Simulation summary

## CrSi2 (space group Fm-3m)
DFT-PBE results
unit cell volume (12 atoms): 182.6 Å³
volume per atom: 15.21 Å³

## rhombohedral CuZr₂N (space group R-3m, #166)
DFT (LDA) results
unit cell volume (hexagonal axes, Z = 3): 176.0 Å³
volume per atom: 14.67 Å³

## PtPdTe4 (space group P2/m)
DFT-PBEsol results
cell volume: 144.5 Å³
number of formula units Z: 1

## cubic ZrRhPdAl (space group F-43m, #216)
DFT (LDA) results
unit-cell volume: 247.7 Å³
number of atoms in the cell: 16
volume per atom: 15.48 Å³

## orthorhombic IrCuAl₂ (space group Cmme, #67)
DFT-r2SCAN results
unit-cell volume (Z = 4): 212.6 Å³
volume per atom: 13.29 Å³

## triclinic Cu₂NiWO₅ (space group P-1, #2)
r2SCAN+U results
cell volume V (Z = 8): 846.0 Å³

## triclinic Ba₃Ga₄O₉ (space group P-1, #2)
DFT-HSE06 results
conventional cell volume (32 atoms): 537.9 Å³
volume per atom: 16.81 Å³

## hexagonal Zr₃IrAu₂Zn₃ (space group P-62m, #189)
r2SCAN+rVV10 results
conventional cell volume: 156.0 Å³
number of formula units Z: 1

## Li4Ag4S3O (space group Imm2)
SevenNet-0 (machine-learned potential) results
volume of the unit cell: 495.7 Å³
number of atoms in the cell: 24

## cubic NiSi₂ (nickel disilicide) (space group Fm-3m, #225)
DFT-PBEsol results
cell volume: 156.4 Å³
number of atoms in the cell: 12

## hexagonal LaRh₃B₂ (space group P6/mmm, #191)
DFT-r2SCAN results
volume of the conventional unit cell (6 atoms): 81.91 Å³

## monoclinic Zr₂O₃Te (space group P2₁/c, #14)
r2SCAN+rVV10 results
unit cell volume: 759.8 Å³
number of atoms in the cell: 48

## trigonal Ni₅Bi₂As₄ (space group P-3m1, #164)
DFT-r2SCAN results
cell volume V: 188.5 Å³
number of atoms in the cell: 11
volume per atom: 17.14 Å³

## BaAu2SnSe4 (space group C2221)
DFT-r2SCAN results
cell volume: 933.4 Å³
number of formula units Z: 4

## trigonal PbZn₅Se₂Te₄ (space group P3m1, #156)
DFT-PBEsol results
cell volume (Z = 1): 338.5 Å³

## tetragonal UPd₂Si₂ (space group I4/mmm, #139)
DFT-r2SCAN results
unit cell volume: 172.1 Å³
number of atoms in the cell: 10

## In2PSb (space group P-4m2)
DFT (LDA) results
cell volume V: 116.4 Å³
number of formula units Z: 1

## tetragonal Ti₂Nb₂CN₃ (space group P4/mmm, #123)
MACE-MPA-0 (machine-learned potential) results
volume of the conventional unit cell: 83.35 Å³
number of formula units Z: 1

## monoclinic CH₃SI (space group P2₁, #4)
r2SCAN+D4 results
volume of the unit cell (12 atoms): 213.0 Å³

## orthorhombic Mg₂Cu (space group Fddd, #70)
PBE0 results
unit cell volume: 874.6 Å³
number of atoms in the cell: 48
volume per atom: 18.22 Å³

## orthorhombic GeSiO₄ (space group Cmmm, #65)
DFT-r2SCAN results
cell volume: 102.4 Å³
number of formula units Z: 2

## rhombohedral LiCd₁₃Ti₆Cl₃₈ (space group R-3, #148)
DFT-r2SCAN results
unit cell volume (hexagonal axes): 4357 Å³
number of formula units Z: 3

## hexagonal YCuGe (space group P6₃/mmc, #194)
DFT-r2SCAN results
unit cell volume: 114.8 Å³
number of atoms in the cell: 6

## HfSn2S6 (space group R-3)
vdW-DF results
cell volume (hexagonal axes, 27 atoms): 693.8 Å³
volume per atom: 25.70 Å³